Calculated properties

Calculations on the Rh3Pt overlayer on the Rh(111) substrate at 170 °C with VASP (RPBE) yield a d-band centre of -1.76 eV, a lowest exchange energy with the second layer of 0.38 eV, a C-O stretch of atop CO of 2044 cm⁻¹, a desorption temperature of 435 K and a CO coverage of 0.38 ML.